First-principles data

Q: What does r2SCAN with HSE06 band edges give for Sb on Sn's site in Cu2ZnSnSe3S (P1) (in the growth that favours it most)?
A: The formation energy (E_F = E_g/2) is 0.77 eV.